Computed values

| Compound | Symmetry | Method | Remark | Calculated band gap [eV] |
|---|---|---|---|---|
| orthorhombic magnesium cadmium selenide MgCd₅Se₆ | C222 | AK13 | - | 2.44 |
| tetragonal strontium zirconium nitride SrZrN₂ | I-42d | PBEsol | - | 2.15 |
| pyrochlore Tb₂Sn₂O₇ | - | DD-r2SCANH | 4f levels left out | 5.67 |
| MgCdBr4 | C2/m | HSE06 | - | 4.35 |